Simulation summary

rhombohedral BeZnS2 [R3m, No. 160], under biaxial strain of -1.6% in the (0001) plane | HSE06 | theoretical lowest direct bandgap: 4.462 eV